tetragonal Sr2SnBiN (P4/mmm)
functional: r2SCAN+rVV10
bismuth 6p occupation number per atom: 4.3
barycentre of the filled part of the Bi 6p band referenced to the Fermi energy: -2.08 eV
nitrogen 2p occupation number per atom: 4.4
barycentre of the filled part of the N 2p band referenced to the Fermi energy: -2.61 eV

Tl2CdZnF6 (P4/mmm)
functional: SevenNet-0 (machine-learned potential)
compression modulus: 59 GPa

BaCa2ZnSe4 (Cmcm)
functional: r2SCAN with spin–orbit coupling
spin-orbit-induced spin splitting in the valence band: 0.00 meV
spin-splitting parameter α of the valence band: 0.00 eV Å
spin-splitting energy ΔE (CB): 0.00 meV
spin-splitting parameter α of the conduction band: 0.00 eV Å

rhombohedral GaS (gallium(II) sulfide) (R3m)
functional: r2SCAN and r2SCAN+rVV10
remark: signs depend on the cell's orientation
electro-optic coefficient r22: -1.85 pm/V
electro-optic coefficient r33: 0.33 pm/V
electro-optic coefficient r51: 0.13 pm/V
electro-optic coefficient r13: 0.10 pm/V

niobium monoboride/4H-SiC(0001) stack
functional: r2SCAN with HSE06 band edges
remark: this method failed its lab check
n-type SBH: 1.20 eV
p-type SBH: 1.93 eV

rhombohedral Ti(SO4)2 (titanium disulfate) (R3)
functional: DFT-r2SCAN
single-crystal elastic constant C15: -0.8 GPa

tetragonal LaNiCuSi2 (P4/nmm)
functional: SevenNet-0 (machine-learned potential)
formation energy per atom: -0.73 eV atom⁻¹

tetragonal LaNpO2Cl2 (P4mm)
functional: DFT-r2SCAN
calculated minimum direct band gap: 1.34 eV

CdI2-type zirconium diselenide, F-for-Se substitution
functional: r2SCAN+rVV10 with HSE06 band edges
remark: further charges may be stable
(+1/0) CTL above the VBM: 0.96 eV
(+1/0) CTL below the CBM: 0.01 eV

Sc2TaCo (Imm2), -1% biaxial strain in the (010) plane
functional: AM05
electronic DOS in a window of about ±0.2 eV centered on the Fermi energy: 0.935 states/eV per atom
mean carrier speed at the Fermi energy: 2.484 10⁵ m/s

rhombohedral RbSmS2 (R-3m)
functional: r2SCAN+rVV10
1D u_rms(Rb) at 298 K: 0.123 Å
1D u_rms(Sm) at 298 K: 0.088 Å
1D u_rms(S) at 298 K: 0.094 Å

tetragonal Y2Rh5InB2 (P4/mbm)
functional: DFT-r2SCAN
dNN(Rh–B): 2.22 Å
dNN(Y–B): 2.76 Å
dNN(Rh–In): 2.79 Å

orthorhombic Rb3Ca2H4F3 (Immm)
functional: DFT-HSE06
calculated band gap Eg: 4.93 eV

nickel phosphorus trisulfide (001) [C2/m]/tungsten diselenide (0001) [P6_3/mmc]
functional: r2SCAN+rVV10
W_sep: 0.33 J/m2
shortest interatomic distance across the interface: 3.69 Å
interface dipole Δ: -0.09 eV

trigonal Li2CeAs2 (P-3m1)
functional: DFT-r2SCAN
arsenic 4p band centre (filled states only, valence band top at zero): -1.24 eV

tetragonal AgSn2 (I4/mcm)
functional: DFT-r2SCAN
average atomic basin volume of silver from Bader analysis: 19.7 Å³
average atomic basin volume of tin from Bader analysis: 25.7 Å³